Crystal & Symmetry & Functional & Result \\
\hline
LiNaP$_{2}$Pd & Cmcm & r2SCAN+rVV10 & conventional cell volume 365.2 Å³; number of formula units Z 4; volume per atom 18.26 Å³ \\
AsCuGeTe & R3m & r2SCAN+rVV10 & conventional cell volume (hexagonal axes, Z = 3) 290.5 Å³; volume per atom 24.21 Å³ \\
AsGa$_{2}$P & Cm & r2SCAN+rVV10 & conventional cell volume 509.9 Å³; number of atoms in the cell 24; volume per atom 21.25 Å³ \\
NaICl4 & P4/mbm & r2SCAN meta-GGA & conventional cell volume (12 atoms) 347.4 Å³; volume per atom 28.95 Å³ \\